Simulation summary

Task: estimate the HSE06+D3 result for PdS2Cl6 in P-1.
Answer: lowest q = 0 optical phonon frequency ν_opt (minus sign if imaginary) 49.17 cm⁻¹

Task: estimate the r2SCAN result for Ba2Ni7P4 in Pmn21.
Answer: average Bader charge of Ba 1.22 e, average Bader charge of Ni 0.04 e and average Bader charge of P -0.69 e

Task: estimate the MACE-MPA-0 (machine-learned potential) result for AuCuGa in P3m1.
Answer: formation energy per atom -0.07 eV per atom

Task: estimate the r²SCAN+U result for Ba2MnZrO6 in Fm-3m.
Answer: Pugh's ratio B/G 1.53, compressional wave velocity 6.99 km s⁻¹, transverse sound velocity 4.13 km s⁻¹, average speed of sound 4.58 km s⁻¹, characteristic Debye temperature Θ 577 K and minimum lattice thermal conductivity κ_min 1.5 W m⁻¹ K⁻¹

Task: estimate the r2SCAN result for K2RhF6 in P-3m1.
Answer: hole effective mass in the ab plane 8.0 m₀

Q: What does r2SCAN give for La2Al4O9 in Pbam?
A: The theoretical density is 4.84 g/cm3, the decomposition energy (negative if stable) is 115 meV atom⁻¹ and the atomisation energy per atom is 6.59 eV per atom.

Task: estimate the r2SCAN result for PrY3S6 in P21/m.
Answer: DOS effective mass md* of the conduction band 0.83 m₀, Nc at 300 K 1.9e+19 cm⁻³, energy of the next conduction band above the lowest one 0.59 eV, hole effective mass 0.77 m₀, mdh* 1.0 m₀ and effective density of states for holes at T = 300 K 2.5e+19 cm⁻³

Task: estimate the r2SCAN result for the (221) surface of RuO2 in Pa-3.
Answer: E_surf 1.71 J/m2

Task: estimate the r²SCAN+U result for Ba2TaVO6 in I4/mmm.
Answer: E(VB) − E(VB−1) in the spin channel of the valence-band maximum 0.00 eV

Task: estimate the r²SCAN+rVV10 shifted to the HSE06 gap result for C4H12AlN in P21/c.
Answer: long-wavelength limit of the optical refractive index n∞ 1.57, high-frequency dielectric constant ε∞ 2.47, index of refraction at 589 nm 1.59, static electronic birefringence 0.003, Δn(589 nm) 0.003 and reciprocal dispersive power 53

Task: estimate the r²SCAN+rVV10 result for Rb4YbI6 in R-3c.
Answer: in-plane (ab) electron effective mass 0.35 m₀ and electron effective mass along the c axis 0.30 m₀

Q: What does r2SCAN give for CaAu2Ga2 in P4/nmm?
A: The N(EF) with SOC is 0.37 per eV per atom.

Q: What does PBEsol give for MgHg2STe2 in P3m1?
A: The lowest q = 0 optical phonon frequency ν_opt (minus sign if imaginary) is 18.81 cm⁻¹, the average lattice thermal conductivity at 300 K is 1.243 W m⁻¹ K⁻¹, the phonon thermal conductivity κph in the plane normal to c at 300 K is 1.527 W m⁻¹ K⁻¹ and the average lattice thermal conductivity of the isotopically pure crystal at 300 K is 1.250 W m⁻¹ K⁻¹.

Task: estimate the r²SCAN+rVV10 result for La2PTe in R3m.
Answer: distance between the nearest lanthanum and phosphorus atoms 2.96 Å and distance between the nearest lanthanum and tellurium atoms 3.31 Å

Task: estimate the r2SCAN result for Ce2Rh2Ga in P-1.
Answer: largest on-site spin moment (sphere-integrated) 0.87 μ_B and E(best non-AM order) − E(best AM order) -8.7 meV per magnetic atom

Q: What does r²SCAN with HSE06 band edges give for interstitial Na in ferroelectric orthorhombic zirconium dioxide (remark: further charges may be stable)?
A: The FWHM at 300 K of the luminescence from hole capture by a centre of charge 0 is 0.63 eV.